DFT results

Compound & Space group & Theory & Phonon-limited resistivity at 300 K along the best direction in r2SCAN, with any correction for spin-orbit coupling [μΩ cm] \\
\hline
zirconium palladium germanide Zr$_{3}$Pd$_{4}$Ge$_{4}$ & Immm & DFT-r2SCAN & 38.51 \\